RbSrMgI5 (C2/c) was studied in r2SCAN+rVV10, where its energy above hull (E_hull) equals 64 meV/atom, its E_coh per atom equals 3.05 eV atom⁻¹, its density ρ equals 3.72 g/cm³ and its formation enthalpy with spin-orbit coupling equals -1.553 eV atom⁻¹.

O3W (P63cm) was studied in r2SCAN, where its energy above hull (E_hull) equals 11 meV/atom, its E_coh per atom equals 6.42 eV atom⁻¹, its density ρ equals 6.37 g/cm³ and its formation enthalpy with spin-orbit coupling equals -2.287 eV atom⁻¹. When O3W (P21/c) is measured, the cohesive energy is 2439.8 kJ/mol, or 6.3217 eV per atom (atomisation enthalpy at 298 K), the density is 7.16 g/cm³ (specific gravity) and the formation enthalpy is -201.45 kcal/mol (298 K, yellow form).

Al2B28Cd (P1) was studied in r2SCAN, where its energy above hull (E_hull) equals 0.0 meV/atom, its E_coh per atom equals 5.90 eV atom⁻¹ and its density ρ equals 3.17 g/cm³.

Within r2SCAN+rVV10, La[B(OH)4](SO4)·H2O (P-1) is found to have an energy above hull (E_hull) of 0.0 meV/atom, an E_coh per atom of 4.82 eV atom⁻¹ and a density ρ of 3.12 g/cm³.

Au2NiO6Tl (C2/c) was studied in r2SCAN+U, where its energy above hull (E_hull) equals 61 meV/atom, its density ρ equals 10.14 g/cm³ and its formation enthalpy with spin-orbit coupling equals -0.576 eV atom⁻¹.

BaMnO7P2 (P-1) was studied in r2SCAN+U, where its energy above hull (E_hull) equals 0.0 meV/atom and its density ρ equals 4.16 g/cm³.

Na3SbF6 (P21/c) was studied in r2SCAN, where its energy above hull (E_hull) equals 91 meV/atom, its E_coh per atom equals 3.82 eV atom⁻¹, its density ρ equals 3.56 g/cm³ and its formation enthalpy with spin-orbit coupling equals -2.713 eV atom⁻¹.

Within r2SCAN+U+rVV10, Cl3TlV (P63/mmc) is found to have an energy above hull (E_hull) of 0.0 meV/atom, a density ρ of 4.93 g/cm³ and a formation enthalpy with spin-orbit coupling of -1.417 eV atom⁻¹.